{"compound": "Bi2MoO6", "space_group": "Aea2", "system": "Cr on Bi's site", "method": "r2SCAN, against HSE06's band edges", "donor ionization energy ΔE_D from the conduction band edge [eV]": 1.41, "trap depth of the deepest defect level, relative to the nearest band edge [eV]": 1.41, "peak emission energy E_em of the defect [eV]": 0.76, "classical barrier for nonradiative carrier capture [eV]": 0.13}
{"compound": "ordered Hg0.25Cd0.75O", "space_group": "Pmn21", "method": "r2SCAN meta-GGA", "Bader volume averaged over Hg sites [Å3]": 22.1, "Bader volume averaged over Cd sites [Å3]": 17.6, "Bader volume averaged over O sites [Å3]": 14.5}
{"compound": "Fm-3m Al(100) on P4/nmm NdSF(001)", "method": "r2SCAN+rVV10", "remark": "this method failed a lab check: work of separation", "work of separation W_sep [J/m^2]": 0.84}
{"compound": "Zn2PdLaSi", "space_group": "Imm2", "method": "r2SCAN meta-GGA", "average net Bader charge per La atom [e]": 1.55, "average net Bader charge per Pd atom [e]": -0.88, "average net Bader charge per Zn atom [e]": -0.12, "average net Bader charge per Si atom [e]": -0.43}
{"compound": "ZrCo3B", "space_group": "Pm-3m", "method": "HISS", "lowest q = 0 optical phonon frequency ν_opt (minus sign if imaginary) [1/cm]": 164.4}
{"compound": "AgNiCaGe", "space_group": "P4/nmm", "method": "r2SCAN meta-GGA", "absolute value of the nuclear quadrupole coupling constant of nickel [MHz]": 2.64, "maximum nickel nuclear quadrupole resonance (NQR) frequency [MHz]": 1.32, "electric field gradient (EFG) V_zz at silver nuclei [×10²¹ V/m²]": 11.9, "asymmetry parameter of the electric field gradient at Ag": 0.00, "electric field gradient (EFG) V_zz at germanium nuclei [×10²¹ V/m²]": 5.37, "asymmetry parameter of the electric field gradient at Ge": 0.00}
{"compound": "Pd5Sb2", "space_group": "C2/m", "method": "r2SCAN meta-GGA", "calculated band gap E_g [eV]": 0.00}
{"compound": "Cu6Zr2Mg", "space_group": "P6/mmm", "method": "r2SCAN meta-GGA", "wavelength of the dip in reflectivity [nm]": 520, "reflectivity at the bottom of the spectral dip [%]": 50}
{"compound": "CdB3O3(OH)5·H2O", "space_group": "P-1", "method": "r2SCAN+rVV10", "electron density-of-states effective mass [m_0]": 0.56, "CB effective density of states at 300 K [cm⁻³]": 1e+19, "energy difference between the first and second conduction bands [eV]": 1.84, "hole effective mass [m_0]": 17, "m*_DOS,h [m_0]": 19, "N_v at 300 K [cm⁻³]": 2.1e+21}
{"compound": "Sr3LaScN4", "space_group": "P-1", "method": "r2SCAN+rVV10", "heat of formation [eV per atom]": -1.24}
{"compound": "SrSnO3(010)/CaS(100) heterojunction", "method": "r2SCAN+rVV10 with HSE06 band edges", "VBO (SrSnO3 relative to CaS) [eV]": -1.78, "CBO (SrSnO3 relative to CaS) [eV]": -1.60}
{"compound": "MnZnBi2O6", "space_group": "P4mm", "method": "r2SCAN+U", "Mn 3d orbital occupancy per atom": 4.8, "centroid of the occupied Mn 3d PDOS (E_VBM = 0) [eV]": -4.06, "O 2p orbital occupancy per atom": 5.0, "centroid of the occupied O 2p PDOS (E_VBM = 0) [eV]": -3.02}
{"compound": "FeNi3(100)/Fe2B(001) stack", "method": "r2SCAN+rVV10", "work of separation W_sep [J/m^2]": 5.35, "minimum interfacial distance [Å]": 2.14, "V_CPD [eV]": -0.698}
{"compound": "amorphous 66.3SiO2–12.4La2O3–21.3SrO (mol%)", "method": "r2SCAN meta-GGA", "remark": "a learned potential made the glass", "calculated bandgap energy with band tails included [eV]": 4.404}
{"compound": "WSc2Ba3O9", "space_group": "P-3m1", "method": "r2SCAN meta-GGA", "lattice thermal conductivity along the most conductive direction at 300 K (BTE, r2SCAN) [W/m-K]": 5.29}
{"compound": "Pt6AgAuB2", "space_group": "P6/mmm", "method": "r2SCAN meta-GGA", "bare conduction-electron plasma energy E_p [eV]": 5.87, "smallest eigenvalue of the unscreened plasma frequency tensor [eV]": 5.47, "energy of the lowest-lying plasmon [eV]": 16.91, "plasmonic figure of merit −ε′/ε″ at 633 nm": 0.69, "solar absorptance of an opaque sample [%]": 34, "daylight transmission at 10 nm thickness [%]": 31}
{"compound": "Bi3TlBa2Li4", "space_group": "P-4m2", "method": "r2SCAN+rVV10", "magnetic moment per atom [μ_B/atom]": 0.07}
{"compound": "PtTi3S4Te4", "space_group": "P2/m", "method": "vdW-DF-cx", "density of electronic states g(E) within roughly 0.4 eV on either side of the Fermi level [states/eV per atom]": 0.489}
{"compound": "CuAgBa2Se2F2", "space_group": "P-4m2", "method": "r2SCAN meta-GGA", "vibrational frequency with the highest IR intensity [1/cm]": 203, "highest infrared intensity among the vibrational modes [km/mol]": 570, "combined IR intensity of all vibrational modes [km/mol]": 1832, "highest polar LO phonon frequency [1/cm]": 344}
{"compound": "Ba3Cu2O5", "space_group": "Immm", "method": "r2SCAN meta-GGA", "remark": "without LO-TO splitting", "highest Γ-point phonon frequency [1/cm]": 490}
{"compound": "ordered In0.5Ga0.5Bi", "space_group": "C2/m", "method": "r2SCAN+rVV10", "elastic stiffness constant C11 [GPa]": 69.4, "elastic stiffness constant C12 [GPa]": 35.5, "elastic stiffness constant C13 [GPa]": 22.0, "elastic stiffness constant C22 [GPa]": 84.8, "elastic stiffness constant C23 [GPa]": 40.2, "elastic stiffness constant C33 [GPa]": 64.8}
{"compound": "Pnma YFeO3(100) on P-43m Cu3TaS4(110)", "method": "r2SCAN+rVV10 with HSE06 band edges", "VBO (YFeO3 relative to Cu3TaS4) [eV]": -1.54, "CBO (YFeO3 relative to Cu3TaS4) [eV]": -0.752}
{"compound": "Nb3Te2", "space_group": "I4/mmm", "method": "r2SCAN meta-GGA", "SC gap [meV]": 0.17, "relative width of the superconducting gap distribution [%]": 84, "superconducting London penetration depth [nm]": 59, "coherence length [nm]": 450, "Sommerfeld constant γ including the electron-phonon factor (1 + λ) [mJ/(K² mol of formula units)]": 8.5, "total DOS at the Fermi level (both spins) [per eV per atom]": 0.48}
{"compound": "ordered Mg0.8Cd0.2S", "space_group": "I-4m2", "system": "lithium atom occupying a cadmium lattice site (LiCd)", "method": "r2SCAN with HSE06 band edges", "no-phonon line energy for electron trapping by the defect in charge state 0 [eV]": 2.71, "relaxation energy for electron capture in charge state 0 [eV]": 0.80, "mean phonon energy ħω for electron capture at q = 0 [meV]": 30, "lower bound on the HR factor for electron capture at charge 0": 26.7, "classical NMP barrier (e⁻ capture, initial charge state 0) [eV]": 1.15, "vertical emission energy for radiative electron capture by the 0 state [eV]": 1.91}